Calculated properties

Al2 Lu1 O6 Y1 (space group P4/mmm), lattice parameters set to LaLuAl₂O₆ values / r2SCAN0 / computed Eg (direct) 5.832 eV
Pt1 Sb1 Si1 (space group Pbca), O incorporated on the Sb sublattice (O_Sb) / r2SCAN with HSE06 band edges / number of unpaired spins in charge state 0 1 / number of unpaired spins in charge state -1 0.00
Cd1 Fe13 Pr6 (space group I4/mcm) / r2SCAN / dNN(Fe–Fe) 2.44 Å / closest Pr–Fe contact distance 3.08 Å / closest Pr–Cd contact distance 3.40 Å
Pt2 Zn1 (space group I4/mmm) / r2SCAN / Im ε_inter at ħω = 0.5 eV 19 / Im ε_inter at ħω = 0.75 eV 29 / Im ε_inter at ħω = 1 eV 23 / Im ε_inter at ħω = 1.25 eV 21 / Im ε_inter at ħω = 1.5 eV 18 / Im ε_inter at ħω = 2 eV 16
Ge2Bi2S5 (space group P-3m1) / rev-vdW-DF2 / V/N 23.4 Å³ per atom
Mg3MnSe4 (space group P-43m) / r2SCAN+rVV10 / CBM effective mass 0.45 m_0
B1 F1 N2 Sr2 (space group Pnma), n-type carriers / r2SCAN + SOC / S at carrier concentration 1e+18 cm⁻³ and T = 900 K -549 uV/K / S at carrier concentration 1e+19 cm⁻³ and T = 900 K -353 uV/K / S at carrier concentration 1e+20 cm⁻³ and T = 900 K -176 uV/K / S at carrier concentration 1e+21 cm⁻³ and T = 900 K -81 uV/K
40.8B₂O₃–40ZrO₂–19.2Y₂O₃ glass (mol%) / r2SCAN+rVV10 (remark: a learned potential made the glass) / mass density ρm 4.103 g/cm^3 / tensile modulus 92.529 GPa / average cation coordination number 4.982 / mean bond length ⟨d⟩ 1.968 Å / ΔE_form -3.196 eV per atom
Pnma LaBO3(101) on I4/mmm Ba4As2O(001) / r2SCAN+rVV10 with HSE06 band edges / valence band lineup (film measured from the substrate) -3.73 eV / conduction band lineup (film measured from the substrate) 1.87 eV
marcasite-type NiSb₂(010)/cubic Ir(100) stack, coincidence cell 3 / r2SCAN+rVV10 / work of interfacial separation 3.15 J/m^2 / shortest film–substrate distance 2.56 Å / ΔΦ (film relative to the substrate) -0.941 eV
S4 Se1 Sn5 (space group C2/m), n-type carriers / r2SCAN + SOC (remark: The undoped crystal's own electrons and holes change the coefficient by 10 μV/K or more up to 10¹⁹ per cm³ at 300 K, up to 10²⁰ at 600 K and up to 10²⁰ at 900 K, and the second set's often at heavier doping and lower temperature too. Those values hang on the gap, and on giving electrons and holes the same relaxation time. r2SCAN usually makes a gap too narrow. HSE06 gives these bands a gap of 0.13 eV) / maximum PF/τ at 300 K 27 ×10¹⁰ W/(m K² s) / maximum PF/τ at 600 K 49 ×10¹⁰ W/(m K² s) / maximum PF/τ at 900 K 68 ×10¹⁰ W/(m K² s)
C2 N3 Rb1 (space group P2₁/c) / r2SCAN / hole effective mass along the a axis 4.8 m_0
Pt3 Rh1 Sn4 Sr2 (space group P4̄m2) / r2SCAN / principal EFG component Vzz at the Sr site 1.55 ×10²¹ V/m² / EFG asymmetry (Sr) 0.05 / Sr NQCC (absolute value) 11.4 MHz / highest Sr NQR frequency 1.91 MHz / EFG asymmetry (Rh) 0.00
Co1 Ni2 Ti6 (space group Amm2) / r2SCAN / Ni NQCC (absolute value) 9.14 MHz / highest Ni NQR frequency 4.60 MHz
Bi1 Ge1 La1 Rh2 (space group P4/nmm) / r2SCAN / reflectance at a wavelength of 450 nm 44 % / reflectance at a wavelength of 550 nm 42 % / reflectance at a wavelength of 633 nm 44 % / reflectance at a wavelength of 650 nm 45 %
chalcopyrite LiGaTe₂ / LDA / mh* (harmonic average over directions) 0.323 m_0
ilmenite-type ZnGeO₃, +1.2% (0001) biaxial strain / LDA / computed bandgap 2.18 eV
As2 Ce1 Li2 (space group P3̄m1) / r2SCAN / electron density-of-states effective mass 19 m_0 / 300 K effective density of conduction-band states NC 2.2e+21 per cm³ / energy difference between the first and second conduction bands 0.04 eV / effective hole mass 1.5 m_0 / density of states effective mass of holes 5.9 m_0 / 300 K effective density of valence-band states NV 3.6e+20 per cm³
Ti1 V1 W4 (space group C2/m) / r2SCAN / dNN(W–W) 2.67 Å / closest V–W contact distance 2.70 Å / closest Ti–W contact distance 2.73 Å
Ba1 Cu1 F1 S1 (space group P4/nmm) / r2SCAN / elastic tensor component C11 114 GPa / elastic tensor component C12 35.8 GPa / elastic tensor component C13 51.8 GPa / elastic tensor component C33 95.2 GPa / elastic tensor component C44 38.4 GPa / elastic tensor component C66 21.1 GPa
H2 O3 P1 Rb1 (space group P2₁/c), O-site vacancy (V_O), 4e site (0.33, 0.13, 0.76), in equilibrium with the decomposition products of the host / r2SCAN with HSE06 band edges (remark: further charges may be stable) / defect formation energy at the valence band maximum (q = +2) -5.56 eV / defect formation energy at the valence band maximum (q = 0) 0.32 eV
Fe2 Pd1 Ta1 (space group P4/mmm) / r2SCAN + SOC / orbital magnetic moment of tantalum with spins along c -0.053 Bohr magnetons / orbital magnetic moment of palladium with spins along c 0.014 Bohr magnetons / orbital magnetic moment of tantalum with spins along the a axis -0.051 Bohr magnetons / orbital magnetic moment of iron with spins along the a axis 0.049 Bohr magnetons
S7 Sb2 Ta2 (space group Imm2), self-trapped hole (STH) / r2SCAN+rVV10 (remark: no self-trapped carrier was found) / energy gain upon self-trapping 0.00 eV
Se1 Te3 Zn4 (space group P4̄3m), Se-site vacancy (V_Se), optimal growth conditions for forming the defect / r2SCAN+rVV10 with HSE06 band edges / defect formation energy at mid-gap 2.32 eV
Cu2HgSnS4 (space group I-42m) / r2SCAN / principal EFG component Vzz at the S site 9.24 ×10²¹ V/m² / EFG asymmetry (S) 0.64 / S NQCC (absolute value) 15.5 MHz / highest S NQR frequency 8.28 MHz
Hf1 In1 Ti1 Zn1 (space group P4mm) / HSE06 / wavenumber of the lowest-lying optical phonon at the Brillouin zone centre (negative if imaginary) 96.63 cm-1
amorphous Ag20Te56Se24 / r2SCAN with HSE06's shift (remark: a learned potential made the glass) / n(1550 nm) 5.080
Co5 Mg1 Sc12 (space group Immm) / r2SCAN / scandium 3d density of states at the Fermi energy per eV per scandium atom 0.78 / cobalt 3d density of states at the Fermi energy per eV per cobalt atom 0.43
CsCeS2 (space group R-3m) / r2SCAN+rVV10 / depth of the other spin channel's band edge below the valence band maximum 2.07 eV / opposite-spin CBM relative to the overall CBM 0.12 eV
Ga1 Mn8 Ti3 (space group Cm) / r2SCAN / elastic tensor component C11 172 GPa / elastic tensor component C12 7.7 GPa / elastic tensor component C13 28.6 GPa / elastic tensor component C22 175 GPa / elastic tensor component C23 11.4 GPa / elastic tensor component C33 209 GPa
As1 At3 (space group R3̄), under 6 GPa / PET-MAD-S 1.6+D3(BJ) (machine-learned potential) / wavenumber of the lowest-lying optical phonon at the Brillouin zone centre (negative if imaginary) 34.96 cm-1
C18H20Cu2I2N2O4S2 (space group P-1) / HSE06 / computed direct band gap 1.25 eV / computed band gap with SOC 1.15 eV / computed lowest direct energy gap with spin–orbit effects 1.15 eV